Simulation summary

With r2SCAN+rVV10 with HSE06 band edges, we obtain for 1L-GaTe supported on HfN(100) (remark: this method failed a lab check: a barrier's change between two contacts, against spectra) an electron barrier of 0.387 eV and a hole barrier of 1.736 eV.
Calculations on Li3Ni2(CO3)4 (space group P1) with r2SCAN+U yield an energy above hull of 88 meV/atom and a density of 2.82 g/cm³.
With r2SCAN+rVV10, we obtain for a film of TiN(100) (Fm-3m) on ZrO2(111) (Fm-3m) (remark: this method failed a lab check: work of separation) a work of separation of 1.43 J/m².
Calculations on a Be vacancy in Cd3BeSe4 (space group P-43m) with r2SCAN+rVV10 with HSE06 band edges yield an emission width at 300 K (electron capture at charge -1) of 0.41 eV.
With r2SCAN+rVV10, we obtain for C6H12CaO12Zn (space group C2/c) a formation energy of -1.2 eV per atom.
With r2SCAN meta-GGA, we obtain for YbAl2S4 (space group Cccm) a mean phonon frequency (Yb) of 66 cm-1, a mean phonon frequency (Al) of 331 cm-1 and a mean phonon frequency (S) of 252 cm-1.
Calculations on substitutional As on the Ge site in Sr3GeO5 (space group P4/ncc) with r2SCAN with HSE06 band edges yield an emission width at 300 K (hole capture at charge -1) of 0.69 eV.
With r2SCAN meta-GGA, we obtain for IrAuSn4 (space group P4/mmm) a reflectance (450 nm) of 50 %, a reflectance (550 nm) of 59 %, a reflectance (633 nm) of 59 % and a reflectance (650 nm) of 59 %.
With r2SCAN meta-GGA, we obtain for V6CoGa (space group Pm-3) a nearest neighbours (V–V) of 2.27 Å, a nearest neighbours (V–Co) of 2.60 Å and a nearest neighbours (V–Ga) of 2.63 Å.
With r2SCAN+rVV10, we obtain for a random solid solution of Ge0.733Ru0.267Te (space group R3m) (remark: The cell didn't keep the structure that is given, since its atoms moved up to 1.8 Å from their sites and it was strained by 5%, so its values are those of a distorted form) a mean lengths of the given structures bonds (Ge–Te) of 3.09 Å and a mean lengths of the given structures bonds (Ru–Te) of 2.80 Å.
With DFT (PBEsol), we obtain for Cs2KCo3Se6 (space group C2/m) a shear modulus (Hill average) of 32.99 GPa, a Young's modulus (Hill average) of 83.37 GPa, a highest zone-centre vibration of the computed cell of 267.9 cm⁻¹, an energy of mixing from KCoSe2 and CsCoSe2 in the R-3m structure of 6.922 meV/atom, a Poisson's ratio (Hill average) of 0.264 and a longitudinal speed of sound in a polycrystal of 4.141 km/s.
With r2SCAN meta-GGA, we obtain for Sc4Ni2PdZn (space group R-3m) a mean Bader basin volume (Sc) of 11.2 Å³, a mean Bader basin volume (Ni) of 21.8 Å³, a mean Bader basin volume (Pd) of 25.3 Å³ and a mean Bader basin volume (Zn) of 21.5 Å³.
Calculations on YRh3P2 (space group C2/m) with r2SCAN meta-GGA yield a mean Bader charge (Y) of 1.81 e, a mean Bader charge (Rh) of -0.33 e and a mean Bader charge (P) of -0.41 e.
With r2SCAN meta-GGA, we obtain for BaYAu (space group P4/nmm) a volume of 34 Å³ per atom.
Calculations on SrAu2InAl (space group I-4m2) with r2SCAN meta-GGA yield a bulk modulus of 74 GPa.
Calculations on Fe2PtCu (space group P4/mmm) with r2SCAN meta-GGA yield a field gradient's asymmetry (Fe) of 0.96, a field gradient Vzz (Cu) of 1.08 ×10²¹ V/m², a field gradient's asymmetry (Cu) of 0.00, a quadrupole coupling size (Cu) of 5.76 MHz and a highest NQR line (Cu) of 2.88 MHz.